Computed values

| Compound | Space group | Theory | Result |
|---|---|---|---|
| AcTaO$_{4}$ | I4$_{1}$/a, no. 88 | r2SCAN+rVV10 | cell volume V 362.4 Å³; number of atoms in the cell 24 |
| Fe$_{5}$CoPt$_{4}$ | Pmmm, no. 47 | r2SCAN | unit cell volume 134.9 Å³; number of formula units Z 1; volume per atom 13.49 Å³ |